Q: What does r²SCAN+rVV10 give for K2LiAgCl4 (Imma)?
A: The hole mass along the b-axis is 2.0 m_0, the m*_h,a is 4.7 m_0 and the hole effective mass along [001] is 16 m_0.

Q: What does r2SCAN give for Ag2NaPO4 (I-42m, #121)?
A: The m_h* (ab plane) is 0.78 m_0 and the hole effective mass along [001] is 2.5 m_0.

Q: What does r²SCAN+U give for Ni2BaF6 (P-31m, #162)?
A: The m_h* (ab plane) is 5.9 m_0 and the hole effective mass along [001] is 8.3 m_0.

Task: estimate the r2SCAN result for Na3H2Cl (P-3m1, #164).
Answer: m_h* (ab plane) 2.9 m_0 and hole effective mass along [001] 12 m_0

Task: estimate the r²SCAN+U result for NbCrCa2O6 (P21/c, #14).
Answer: hole mass along the b-axis 2.5 m_0 and m*_h,a 2.6 m_0

Q: What does r²SCAN+rVV10 give for C13H14N6O6 (P-1, #2)?
A: The hole effective mass at 9° from the b axis is 6.7 m_0 and the hole effective mass m_h* at 30° from the (100) normal is 22 m_0.

Q: What does r²SCAN+rVV10 give for In2BrCl (Amm2)?
A: The m*_h,a is 0.18 m_0, the hole mass along the b-axis is 0.35 m_0 and the hole effective mass along [001] is 1.6 m_0.

Task: estimate the r²SCAN+rVV10 result for Tb7MnBr12 (R-3).
Answer: m_h* (ab plane) 1.9 m_0 and hole effective mass along [001] 4.8 m_0

Task: estimate the r2SCAN result for Tb3PmN4 (P2/c, #13).
Answer: hole mass along the b-axis 0.47 m_0, m_h* at 11° from [10−1] 0.48 m_0 and m_h* at 11° from [101] 0.49 m_0

Task: estimate the r²SCAN+rVV10 result for K3IBrCl (P21/m).
Answer: hole mass along the b-axis 0.59 m_0 and m*_h,a 31 m_0

Task: estimate the r2SCAN result for Li6Ho(BO3)3 (P21/c).
Answer: hole mass along the b-axis 1.2 m_0, hole effective mass m_h* at 11° from the (100) normal 3.6 m_0 and effective hole mass along a direction tilted 11° from the c axis 4.2 m_0

Task: estimate the r2SCAN result for Na3Np2MoN6 (C2/m).
Answer: hole mass along the b-axis 0.27 m_0 and m*_h,a 0.31 m_0

Task: estimate the r²SCAN+rVV10 result for C10H17Cl3CuN4O (P-1, #2).
Answer: effective hole mass along a direction tilted 7° from the c axis 12 m_0 and hole effective mass at 13° from the normal to the ac plane 35 m_0

Task: estimate the r²SCAN+U result for CaCrP2O8 (C2/m, #12).
Answer: hole mass along the b-axis 3.2 m_0, hole effective mass along [001] 4.3 m_0 and effective hole mass m_h along the reciprocal axis a* 12 m_0

Q: What does r²SCAN+rVV10 give for C14H7N4O12Rb (P-1, #2)?
A: The m*_h,a is 12 m_0.

Q: What does r2SCAN give for W2AgYO8 (P-1, #2)?
A: The m_h* at 25° from [10−1] is 0.88 m_0, the m_h* at 18° from [1−10] is 1.7 m_0 and the m_h* at 10° from [111] is 5.0 m_0.